hexagonal Ba$_{3}$SrNb$_{2}$O$_{9}$ (0001) (P6$_{3}$/m, hexagonal) (outermost layer a half-occupied layer of Sr, subsurface 3 O) was studied in r2SCAN, where its surface energy equals 0.83 J/m2.
C2/c YNbO$_{4}$ (010) contacted by Fd$\bar{3}$m ZrMo$_{2}$ (110) was studied in r2SCAN+rVV10 with HSE06 band edges (remark: this method failed a lab check: a barrier's change between two metals on one substrate), where its electron barrier equals 1.02 eV and its hole barrier equals 4.16 eV.